Calculated properties

With r2SCAN+rVV10, we obtain for SrCuInTe3 (P2_1/m) a mean Bader charge (Sr) of 1.47 e, a mean Bader charge (Cu) of 0.14 e, a mean Bader charge (In) of 0.97 e and a mean Bader charge (Te) of -0.86 e.

With PBEsol+DMFT, we obtain for a Sn dopant on a Si site (Sn_Si) in LaMn2BSi2 (P4/mmm) (substitution level 1/8) a largest lasting moment of a d shell in the paramagnet of 0.761 μB and a largest instantaneous moment of a d shell of 2.022 μB.